- Zr<sub>3</sub>MoCo<sub>8</sub> (space group R3m, #160): r²SCAN nearest neighbours (Co–Co) 2.42 Å, nearest neighbours (Zr–Co) 2.76 Å, nearest neighbours (Mo–Co) 2.81 Å
- MoFe<sub>3</sub>Ni<sub>12</sub> (space group P4/mmm, #123): r²SCAN nearest neighbours (Fe–Ni) 2.46 Å, nearest neighbours (Ni–Ni) 2.49 Å, nearest neighbours (Mo–Ni) 2.50 Å
- Y4PdZn2Al (space group R-3m): r²SCAN nearest neighbours (Y–Pd) 2.99 Å, nearest neighbours (Y–Zn) 3.02 Å, nearest neighbours (Y–Al) 3.11 Å
- BeGeN2 (space group I-42d): r²SCAN nearest neighbours (Be–N) 1.77 Å, nearest neighbours (Ge–N) 1.86 Å
- Ag3OsBr6Cl2 (space group C2/m): r2SCAN+rVV10 nearest neighbours (Os–Br) 2.47 Å, nearest neighbours (Ag–Cl) 2.49 Å
- Tl<sub>2</sub>Sc<sub>2</sub>SnSe<sub>6</sub> (space group C2/m, #12): r2SCAN+rVV10 nearest neighbours (Sn–Se) 2.70 Å, nearest neighbours (Sc–Se) 2.71 Å, nearest neighbours (Tl–Se) 3.24 Å
- Cr<sub>3</sub>PtN (space group P-4m2, #115): r²SCAN nearest neighbours (Cr–N) 1.97 Å, nearest neighbours (Cr–Pt) 2.73 Å
- NdS2 (space group P21/c): r²SCAN nearest neighbours (S–S) 2.14 Å, nearest neighbours (Nd–S) 2.85 Å